DFT results

Au4NbMg3 in P4/mmm, No. 123, +2% biaxial strain parallel to (001)
functional: PET-OMat-S (machine-learned potential)
V/N: 18.0 A^3/atom

InTi2N in R-3m, No. 166
functional: optB88-vdW
V/N: 14.6 A^3/atom

CoMgP4O12 in C2/c, No. 15
functional: r2SCAN+U
V/N: 11.8 A^3/atom

Ru6Sc5Si in Immm, No. 71
functional: r²SCAN
V/N: 15.5 A^3/atom

SnCoIrCu in F-43m, No. 216
functional: SevenNet-0 (machine-learned potential)
V/N: 14.3 A^3/atom

AuBa2N in Cmcm, No. 63, +1% biaxial strain parallel to (001)
functional: r²SCAN
V/N: 27.7 A^3/atom

GaSmTe2 in R-3m, No. 166
functional: r²SCAN
V/N: 32.3 A^3/atom

2H-CrS2 in P63/mmc
functional: PET-MAD-S 1.6+D3(BJ) (machine-learned potential)
V/N: 16.4 A^3/atom

Li5HF4 in R-3m, No. 166, +3% biaxial strain parallel to (0001)
functional: r²SCAN
V/N: 8.3 A^3/atom

Mg2Al2Te4Se in P-3m1, -0.5% uniaxial strain along [1-100]
functional: PET-OMAD-S+D3(BJ) (machine-learned potential)
V/N: 26.6 A^3/atom

Lu3CuSb2Te2 in P-4m2, No. 115
functional: PET-OMAD-S (machine-learned potential)
V/N: 34.9 A^3/atom

AlLiSiS4 in C222_1, No. 20
functional: r2SCAN+rVV10
V/N: 21.4 A^3/atom

Bi4PtPd3La4 in P-43m, No. 215
functional: PET-OMat-S (machine-learned potential)
V/N: 28.2 A^3/atom

NiLaBC in P4/nmm, No. 129
functional: r²SCAN
V/N: 13.9 A^3/atom

Ni2TaTiSi2 in Amm2, No. 38
functional: HISS+SOC
V/N: 13.3 A^3/atom

ZnSr2SiS5 in Pnma, No. 62
functional: r²SCAN
V/N: 23.5 A^3/atom